Computed values

Within r²SCAN, from the optical spectrum, BaSn3 (P63/mmc) is found to have a Drude plasma frequency of 5.25 eV.